Computed values

Formula; Symmetry; Functional; Result
Ta4Nb5; P-3m1; r²SCAN; "shear modulus 48.5 GPa; elastic modulus 134 GPa; Poisson's ratio 0.38; crystal density 12.2 g cm⁻³; bulk modulus B 189 GPa; universal anisotropy index A^U 0.16"
BaIr2O6; P-31m; r²SCAN; "shear modulus 33.3 GPa; elastic modulus 89.6 GPa; Poisson's ratio 0.34; crystal density 7.55 g cm⁻³; bulk modulus B 81.5 GPa; universal anisotropy index A^U 1.7"
Ni5SiSe2; I4/mmm; r²SCAN+rVV10; "shear modulus 47.6 GPa; elastic modulus 114 GPa; Poisson's ratio 0.20; crystal density 7.13 g cm⁻³; bulk modulus B 55.6 GPa; universal anisotropy index A^U 1.4"
V12Cu3Ga5N4; R3; r²SCAN; "shear modulus 139 GPa; elastic modulus 344 GPa"
NiHfBr6; R3; r²SCAN+U; "shear modulus 7 GPa; elastic modulus 18 GPa"
CaAlF5 (calcium pentafluoroaluminate); P21/c; r²SCAN; "shear modulus 36.3 GPa; elastic modulus 92.8 GPa; Poisson's ratio 0.28; crystal density 2.99 g cm⁻³; bulk modulus B 68.5 GPa; universal anisotropy index A^U 1.8"
NbCrNi6; Pmm2; r²SCAN; "shear modulus 85.2 GPa; elastic modulus 225 GPa; Poisson's ratio 0.32; crystal density 8.96 g cm⁻³; bulk modulus B 212 GPa; universal anisotropy index A^U 0.30"
Sr2CuO2(CO3); I4/m; r²SCAN; "shear modulus 43.3 GPa; elastic modulus 113 GPa; Poisson's ratio 0.30; crystal density 4.81 g cm⁻³; bulk modulus B 94.5 GPa; universal anisotropy index A^U 0.78"